DFT results

r2SCAN predicts that InCo5La11 (space group C2/m) has an average volume per atom of 28.7 Å³ per atom.
r2SCAN predicts that Ta6PbCs2Cl18 (space group R-3) has a centre of gravity of the occupied Ta 5d states with respect to the top of the valence band of -3.16 eV, a chlorine 3p occupation number per atom of 5.4 and a centre of gravity of the occupied Cl 3p states with respect to the top of the valence band of -4.52 eV.
r2SCAN+rVV10 predicts that WV2 (space group Fd-3m) has an average volume per atom of 13.9 Å³ per atom.
r2SCAN + spin-orbit coupling predicts that FeCr3Ti2 (space group R-3m) has a BH_max limit of 17 kJ/m³ and a spin magnetization μ₀M of 0.29 T.
MACE-MPA-0 (machine-learned potential) gives Sn4AgAuNi2 (space group C2/m) a heat of formation of -0.17 eV atom⁻¹.
r2SCAN+rVV10 gives Cs2LiLuSb2 (space group Ibam) an average volume per atom of 37.9 Å³ per atom.
r2SCAN+rVV10 gives UCsSe2F (space group P21/m) a U–F nearest-neighbor distance of 2.10 Å, a U–Se nearest-neighbor distance of 2.81 Å and a Cs–F nearest-neighbor distance of 2.92 Å.
r2SCAN+rVV10 predicts that SnHg2Br2 (space group R-3m) has an in-plane (ab) electron effective mass of 0.32 m₀ and an electron effective mass me* along the c direction of 0.27 m₀.
HSE12 predicts that Zn4CdMgSe2Te4 (space group C222) has a direction-averaged hole mass mh (harmonic mean) of 0.300 m₀, a shear modulus (VRH average) of 20.86 GPa, a Hill-averaged Young's modulus of 54.81 GPa, a maximum zone-centre vibrational frequency of the computational cell of 288.4 cm^-1, a mixing energy relative to CdZn2SeTe2 and MgZn2SeTe2 in the I-4m2 structure of -0.506 meV/atom and a Poisson's ratio (Voigt–Reuss–Hill average) of 0.314.
optB88-vdW gives a neutral vacant rubidium site (16-fold site) in NiRb2As2 (space group Cmcm) (30-atom cell, from the pure elements) (remark: doubtful: it includes the strain energy of another functional's geometry) an E_f of 1.23 eV.
r2SCAN predicts that La2Ga3Ge2 (space group C2/m) has an elastic stiffness constant C44 of 38.7 GPa, an elastic stiffness constant C55 of 26.3 GPa, an elastic stiffness constant C66 of 62.3 GPa, an elastic stiffness constant C15 of -13.2 GPa, an elastic stiffness constant C25 of 1.6 GPa and an elastic stiffness constant C35 of -5.7 GPa.
r2SCAN predicts that Rb2Ca(SeO3)2 (space group R-3m) has a Se–O nearest-neighbor distance of 1.70 Å, a Ca–O nearest-neighbor distance of 2.37 Å and a Rb–O nearest-neighbor distance of 3.00 Å.
r2SCAN+rVV10 gives P-3m1 Ge2As2Te5(0001)/Pnma BaCu2Se2(100), fit 2 a work of separation of 0.632 J/m², a shortest film–substrate distance of 2.52 Å and an interface dipole of -0.394 eV.
r2SCAN gives ZnFe4Ge (space group C2/m) an average QTAIM charge of Fe of 0.09 e, an average QTAIM charge of Zn of 0.02 e and an average QTAIM charge of Ge of -0.36 e.
MACE-MPA-0+D3(BJ) (machine-learned potential) gives Li3NbO4 (lithium orthoniobate) (space group I-42m) a shear modulus (VRH average) of 32.05 GPa, a Hill-averaged Young's modulus of 82.87 GPa, an elastic stiffness coefficient c11 of 87.27 GPa, an elastic stiffness coefficient c12 of 55.08 GPa, an elastic stiffness coefficient c13 of 54.84 GPa and an elastic stiffness coefficient c33 of 96.97 GPa.
r2SCAN predicts that the In2RhBa (001) surface (space group Cmcm) (12.0 Å film) has an average nearest-neighbor distance ⟨dNN⟩ of 2.795 Å, a film thickness (nucleus to nucleus) of 10.89 Å and a minimum atomic pair distance r_min of 2.670 Å.
HSE06 gives a selenium substitutional on arsenic in CdAs2 (cadmium diarsenide) (space group I4122) (remark: further charges may be stable) a (0/1+) donor level above the valence band of 0.93 eV and a (0/1+) donor level below the conduction band of 0.00 eV.
r2SCAN+rVV10 with HSE06 band edges gives the hydrogen interstitial in Sn2CdBeAs4 (space group I-4) (in the growth that favours it most) an E_f(q = +1, EF = E_VBM) of 1.19 eV and an E_f(q = -1, EF = E_VBM) of 2.44 eV.
PBEsol gives KNa2BiBr6 (space group R3) (+1.6% biaxial strain in the (0001) plane, other dimensions held) a strain energy of 1.813 meV/atom and a mean in-plane stress σ∥ (positive = tensile) of 0.525 GPa.
HSE12s gives AlAg2NaF6 (space group Fm-3m) a computed direct gap Eg,dir of 5.319 eV.
PBEsol gives CuPd2Mg (space group Fm-3m) an average volume per atom of 14.0 Å³ per atom.
r2SCAN+rVV10 predicts that PaRbCsBr6 (space group P-31c) has a size of the Rb NMR quadrupolar coupling CQ of 11.1 MHz, a position of the highest-frequency peak in the rubidium NQR spectrum of 5.54 MHz, a main component Vzz of the EFG tensor at Br of 7.92 ×10²¹ V/m², a η of the EFG at Br of 0.52, a size of the Br NMR quadrupolar coupling CQ of 59.1 MHz and a position of the highest-frequency peak in the bromine NQR spectrum of 30.9 MHz.
r2SCAN gives a NbO/GaN(10-10) stack an interfacial energy per unit area (γ_int) of -0.82 J/m².
r2SCAN+rVV10, against HSE06's band edges predicts that interstitial H in wurtzite BeTe (space group P63mc) has a donor level below the CBM of 2.24 eV, an acceptor transition level relative to the valence band maximum of 0.66 eV, a depth ΔE of the deepest defect level from the closer of Ec and Ev of 0.66 eV and a H⁺ interstitial formation energy at the valence band edge of 1.74 eV.